| crystal | symmetry | theory | conventional cell volume [Å³] | number of formula units Z | volume per atom [Å³] |
|---|---|---|---|---|---|
| Zn2GaPN4 | Pmn21 | r²SCAN+rVV10 | 169.0 | 2 | 10.56 |